Computed values

## Bi$_3$BS$_6$ (space group #36)
DFT-r2SCAN results
electron density of states mass: 0.64 m_e
effective density of conduction states at 300 K: 1.3e+19 per cm³
distance to the next conduction band: 0.00 eV
hole mass: 1.1 m_e
hole density of states mass: 2.7 m_e
effective density of valence states at 300 K: 1.1e+20 per cm³